Calculated properties

Task: estimate the HSE result for Hf2FeIr2CoGa2 (#115) (remark: other calculations of this phase find no net moment).
Answer: magnetic moment per formula unit 1.01 μB

Task: estimate the r²SCAN result for TaMnGe4 (#12) (remark: another spin order may be lower).
Answer: magnetic moment per formula unit 2.03 μB

Task: estimate the r2SCAN+D4 result for SbI3 (P63/mmc).
Answer: magnetic moment per formula unit 0.00 μB

Q: What does r2SCAN+rVV10 give for AgGa3 (#123)?
A: The magnetic moment per formula unit is 0.00 μB.

Q: What does r2SCAN+D4 give for SbBrF2 (#14)?
A: The magnetic moment per formula unit is 0.00 μB.

Task: estimate the HSE result for Pu2Ni2Sn (#127) (remark: not the ground state).
Answer: magnetic moment per formula unit 10.22 μB

Task: estimate the r²SCAN result for Sc4Co7Ge6 (Im-3m).
Answer: magnetic moment per formula unit 0.00 μB

Q: What does r²SCAN give for RbAu (rubidium auride) (#115)?
A: The magnetic moment per formula unit is 0.00 μB.

Task: estimate the HSE result for SrCuO2I (#63).
Answer: magnetic moment per formula unit 0.00 μB

Q: What does GGA-PBEsol give for Mn4TaS8 (#166)?
A: The magnetic moment per formula unit is 1.00 μB.

Task: estimate the HSE03 result for La2Mn2O7 (Fd-3m).
Answer: magnetic moment per formula unit 6.00 μB

Task: estimate the GGA-PBE result for LaPtSi3 (#107).
Answer: magnetic moment per formula unit 0.00 μB

Q: What does r²SCAN give for Al3RuO6 (P2/c)?
A: The magnetic moment per formula unit is 0.00 μB.

Q: What does r²SCAN give for ScTi4N5 (R-3m)?
A: The magnetic moment per formula unit is 0.00 μB.

Task: estimate the r2SCAN+D4 result for SiTe (silicon monotelluride) (#36).
Answer: magnetic moment per formula unit 0.00 μB

Q: What does HSE give for Mn3Ga4 (R-3m) (remark: another spin order may be lower)?
A: The magnetic moment per formula unit is 10.53 μB.